A neutral Sr vacancy (7-fold site) in Sr8In2P (P-1) (33-atom cell, from the pure elements) was studied in PET-OMAD-S (machine-learned potential), where its formation energy E_f equals 1.25 eV.
Within PET-OMat-S (machine-learned potential), a neutral Pd vacancy (VPd) (next to 5 Au, 4 Pd and 3 Sc) in Au5 Pd5 Sc2 (C2/m) (36-atom supercell, referenced to the pure elements) is found to have a formation energy E_f of 1.39 eV.